Simulation summary

When CoF3 (cobalt trifluoride) (space group #167) is calculated with r2SCAN, the cell volume (hexagonal axes, Z = 6) is 288.5 Å³. We ran SevenNet-0 (machine-learned potential) on VWAs8 (space group #5) and found that its conventional cell volume (20 atoms) is 400.3 Å³. When Sn4GeC3 (space group #215) is calculated with r2SCAN, the conventional cell volume is 151.3 Å³, the number of formula units Z is 1 and the volume per atom is 18.91 Å³. When Sb2H8IBr (space group #99) is calculated with vdW-DF-C09, the conventional cell volume (12 atoms) is 185.8 Å³.